DFT results

Crystal	Symmetry	Method	Result
Sn7In5	Pmm2	r2SCAN	mean In Bader volume 26.0 Å^3; mean Sn Bader volume 27.6 Å^3
Mn4LaSr3O12	Im-3m	r2SCAN+U	mean Sr Bader volume 15.0 Å^3; mean La Bader volume 16.7 Å^3; mean Mn Bader volume 6.7 Å^3; mean O Bader volume 11.4 Å^3
In2MnI4	P21/m	r2SCAN+U+rVV10	mean Mn Bader volume 15.8 Å^3; mean In Bader volume 32.0 Å^3; mean I Bader volume 48.8 Å^3
US4I	P-1	r2SCAN+rVV10	mean U Bader volume 18.1 Å^3; mean S Bader volume 25.3 Å^3; mean I Bader volume 38.5 Å^3
Ru5V2ScB2	Cmmm	r2SCAN	mean Sc Bader volume 9.7 Å^3; mean V Bader volume 9.5 Å^3; mean Ru Bader volume 16.4 Å^3; mean B Bader volume 7.4 Å^3
Sr3Ag2I8	C2/m	r2SCAN+rVV10	mean Ag Bader volume 24.0 Å^3; mean Sr Bader volume 20.4 Å^3; mean I Bader volume 52.7 Å^3
TcSrH9	P63/mmc	r2SCAN	mean Sr Bader volume 18.5 Å^3; mean Tc Bader volume 12.6 Å^3; mean H Bader volume 7.6 Å^3
LaCa2SrTe4	P2/m	r2SCAN+rVV10	mean Sr Bader volume 20.0 Å^3; mean Ca Bader volume 14.9 Å^3; mean La Bader volume 24.9 Å^3; mean Te Bader volume 48.1 Å^3
OsKRbCl6	P312	r2SCAN+rVV10	mean Rb Bader volume 29.1 Å^3; mean K Bader volume 21.3 Å^3; mean Os Bader volume 13.8 Å^3; mean Cl Bader volume 32.9 Å^3
PtPdNi2	Pmmm	r2SCAN	mean Ni Bader volume 10.3 Å^3; mean Pd Bader volume 14.8 Å^3; mean Pt Bader volume 16.5 Å^3
K2Ca(TeO3)2	R-3m	r2SCAN	mean K Bader volume 20.3 Å^3; mean Ca Bader volume 11.7 Å^3; mean Te Bader volume 20.5 Å^3; mean O Bader volume 18.2 Å^3
AlPd8Mn2	C2/m	r2SCAN	mean Mn Bader volume 11.0 Å^3; mean Pd Bader volume 16.6 Å^3; mean Al Bader volume 7.3 Å^3
Au3MgGe	P-1	r2SCAN	mean Mg Bader volume 5.8 Å^3; mean Au Bader volume 22.3 Å^3; mean Ge Bader volume 16.3 Å^3
VTa3C2As2	P3m1	r2SCAN	mean Ta Bader volume 12.3 Å^3; mean V Bader volume 9.0 Å^3; mean C Bader volume 11.7 Å^3; mean As Bader volume 19.8 Å^3
RbCuC2	P42/mmc	r2SCAN	mean Rb Bader volume 31.1 Å^3; mean Cu Bader volume 28.5 Å^3; mean C Bader volume 19.4 Å^3
HfSrO3	P4mm	r2SCAN	mean Sr Bader volume 17.3 Å^3; mean Hf Bader volume 9.5 Å^3; mean O Bader volume 14.4 Å^3